defect chalcopyrite HgGa2S4 (#82), temperature: 300 K by DFT (r2SCAN) => lattice component of thermal conductivity (κl) 2.4 W/m-K, isotopically pure lattice thermal conductivity 2.4 W/m-K, κph with boundary scattering for 100 nm grains 1.3 W/m-K, thermal diffusivity α (lattice only) 1.5 mm²/s, volumetric specific heat at constant volume 1.63 MJ/(m³ K), mode-heat-capacity-weighted average anharmonic linewidth as a percentage of frequency 2.0
ErBi2O4Br (P4/mmm), at 600 K by DFT (r2SCAN) => lattice component of thermal conductivity (κl) 3.1 W/m-K, isotopically pure lattice thermal conductivity 3.1 W/m-K, κph with boundary scattering for 100 nm grains 2.6 W/m-K, thermal diffusivity α (lattice only) 1.4 mm²/s, volumetric specific heat at constant volume 2.31 MJ/(m³ K), mode-heat-capacity-weighted average anharmonic linewidth as a percentage of frequency 6.6